Simulation summary

We ran MEAM (force field) on the (1 1 0) surface of MnFe$_{2}$Ni$_{3}$ (space group Amm2) (3.7 Å film) and found that its surface energy is 2.1 J/m².

When Y$_{4}$Mg$_{3}$Pt$_{2}$ (space group P2/m) is calculated with r²SCAN, the states at Fermi level with spin-orbit coupling is 0.70 per eV per atom and the cohesive energy with spin-orbit coupling is 4.19 eV/atom.